1. Rb₂LiAg₃F₁₂ (R3̄, No. 148): r2SCAN unit cell volume (hexagonal axes, 54 atoms) 826.2 Å³
2. Pd₆Se (R3̄m, No. 166): r2SCAN unit cell volume (hexagonal axes, Z = 3) 323.1 Å³
3. Au (Fm-3m): WC unit cell volume 69.02 Å³, number of atoms in the cell 4
4. AgSbH₂F₈ (P1̄, No. 2): r²SCAN+rVV10 unit cell volume (12 atoms) 150.1 Å³, volume per atom 12.51 Å³
5. manganese sulfate (MnSO₄) (Cmcm, No. 63): revPBE+D3 (remark: D3 may have made this false) unit cell volume (Z = 4) 289.9 Å³, volume per atom 12.08 Å³
6. Mg₃Cd₃S₃Te₂Se (P31m, No. 157): PET-MAD-S 1.6 (machine-learned potential) unit cell volume 334.5 Å³, number of formula units Z 1
7. ZnNi3F8 (R-3): r²SCAN+U unit cell volume (hexagonal axes) 368.6 Å³, number of atoms in the cell 36
8. V2Pt3Zn (P4/mmm): r2SCAN unit cell volume 84.64 Å³, number of formula units Z 1, volume per atom 14.11 Å³
9. K₅Sr₂As₃ (I4/mmm, No. 139): PBE+D3(BJ) unit cell volume (Z = 2) 697.7 Å³
10. Ag5PS4Cl2 (Amm2): PET-MAD-S 1.6 (machine-learned potential) unit cell volume (24 atoms) 517.5 Å³
11. cesium strontium bromide (CsSrBr₃) (Cm, No. 8): PET-MAD-S 1.6 (machine-learned potential) (remark: doubtful) unit cell volume 424.8 Å³, number of atoms in the cell 10, volume per atom 42.48 Å³
12. Co₂Sn₃ (P3̄m1, No. 164): SevenNet-l3i5 (machine-learned potential) unit cell volume 91.59 Å³, number of atoms in the cell 5
13. RbNaTl₆Sr₁₂O₁₆ (P3m1, No. 156): r²SCAN+rVV10 unit cell volume 688.7 Å³, number of formula units Z 1
14. IrF3 (C2/m): r²SCAN+rVV10 unit cell volume (16 atoms) 212.8 Å³
15. WGeSi (Cmcm, No. 63): PET-OMAD-S (machine-learned potential) unit cell volume 169.8 Å³, number of atoms in the cell 12
16. Mg₄Au₃Sb (I4/mmm, No. 139): HSE12s unit cell volume 307.9 Å³, number of formula units Z 2
17. NaSnF3 (Pnma): r2SCAN unit cell volume (Z = 4) 310.4 Å³, volume per atom 15.52 Å³
18. LuRu3C (Pm-3m): r2SCAN unit cell volume 69.20 Å³, number of atoms in the cell 5
19. wurtzite SiGe: SCAN unit cell volume 85.08 Å³, number of formula units Z 2
20. Al₂SeS (P3m1, No. 156): vdW-DF-cx unit cell volume (4 atoms) 102.4 Å³
21. nickel monoaluminide (NiAl) (Pmmn, No. 59): LDA unit cell volume (Z = 2) 46.76 Å³
22. CaHgZnSi₂ (I4̄m2, No. 119): HSE06 unit cell volume 200.6 Å³, number of formula units Z 2
23. anti-NiAs-type rhodium monoboride: r2SCAN unit cell volume 40.39 Å³, number of atoms in the cell 4
24. CsBa3Ir6O19 (R3): r2SCAN unit cell volume (hexagonal axes) 1279 Å³, number of formula units Z 3